{"compound": "PaCl4", "space_group": "I4_1/amd, no. 141", "lab value": "formation enthalpy = -1043.1 kJ/mol (298 K)", "method": "r2SCAN+rVV10", "heat of formation [eV per atom]": -2.29}
{"compound": "Ga3BO6", "space_group": "Cm, no. 8", "method": "r²SCAN", "heat of formation [eV per atom]": -2.17}
{"compound": "VP2O7", "space_group": "Fdd2, no. 43", "method": "r²SCAN", "heat of formation [eV per atom]": -2.40}
{"compound": "Co2BeGe2", "space_group": "P-4c2", "method": "r²SCAN", "heat of formation [eV per atom]": 0.03}
{"compound": "B3N2P", "space_group": "P3m1, no. 156", "method": "PET-OMat-S (machine-learned potential)", "heat of formation [eV per atom]": -0.56}
{"compound": "Cs2InAlCl6", "space_group": "Fm-3m", "method": "GGA-PBEsol", "heat of formation [eV per atom]": -1.67}
{"compound": "NbTcO6", "space_group": "R3, no. 146", "method": "vdW-DF-cx", "heat of formation [eV per atom]": -1.87}
{"compound": "ordered In0.5Sc0.5N", "space_group": "P-4m2, no. 115", "method": "GGA-PBE", "heat of formation [eV per atom]": -0.74}